Simulation summary

Ag2Sr2AsPO8 (Amm2), +1% [010] uniaxial strain | HSE06+BSE | binding energy of the lowest direct exciton 0.881 eV | refractive index at 589 nm with excitons 1.864
(110)-oriented Ta3Ge surface (I-4), top layer Ta, then Ta, Ta and Ge | r²SCAN | tensile surface stress averaged over directions 0.2 N/m
(010)-oriented YO4N surface (Pcca), top layer O, then N | r²SCAN+rVV10 | outer atoms move out from slab middle (O) 0.02 Å
La2GeI2 (R-3m), O at the I position (O_I), in the growth limit that most favours this defect | r²SCAN+rVV10 with HSE06 band edges | formation energy with Fermi level in mid gap 1.77 eV
Ti4C3P (R-3m) | r²SCAN | field gradient Vzz (P) -3.69 ×10²¹ V/m² | field gradient's asymmetry (P) 0.00
Cd3MgF8 (Immm) | HSE06+BSE | binding energy of the lowest direct exciton 1.181 eV | refractive index at 589 nm with excitons 1.594
Mg14ScY (P4/mmm) | r²SCAN | permittivity at 633 nm (ε1) -21 | permittivity at 633 nm (ε2) 18
NbNaN2 (R-3m), electrons | HSE06 + spin-orbit coupling | Seebeck coefficient at 900 K (doping 1e+18 per cm³) -717 μV/K | Seebeck coefficient at 900 K (doping 1e+19 per cm³) -519 μV/K | Seebeck coefficient at 900 K (doping 1e+20 per cm³) -325 μV/K | Seebeck coefficient at 900 K (doping 1e+21 per cm³) -162 μV/K